Compound	Symmetry	Theory	Result
Ag₂InGaO₄	P-31m	r²SCAN	cell volume 320.1 Å³; number of atoms in the cell 24; volume per atom 13.34 Å³
Ba₂As₇I	P2₁3	r²SCAN	volume of the conventional unit cell (40 atoms) 1230 Å³
KMgSn	P4/nmm	PBE	unit cell volume 203.9 Å³; number of formula units Z 2
KYTe₂	P-3m1	PET-OMat-S (machine-learned potential)	cell volume V (4 atoms) 146.3 Å³; volume per atom 36.57 Å³
Mn₂IrAl	F-43m	r²SCAN	unit cell volume 221.6 Å³; number of formula units Z 4
Al4As3Bi	P3m1	PBEsol	unit cell volume 199.6 Å³; number of atoms in the cell 8
PdGeSb₂S₆	R-3m	r²SCAN+rVV10	conventional cell volume (hexagonal axes, Z = 3) 633.3 Å³; volume per atom 21.11 Å³
LuYTa₂O₈	C2	PBE	unit cell volume 296.6 Å³; number of formula units Z 2
orthorhombic zinc germanium dinitride	-	PET-OMAD-S (machine-learned potential)	cell volume (Z = 4) 181.1 Å³
CdGa₂GeAs₄	I-42m	r²SCAN	conventional cell volume 384.1 Å³; number of formula units Z 2
RbMgRhCl₆	P312	r²SCAN	unit cell volume (Z = 1) 254.6 Å³; volume per atom 28.29 Å³
ferruccite (NaBF4)	Cmcm	PBE	unit cell volume 303.0 Å³; number of formula units Z 4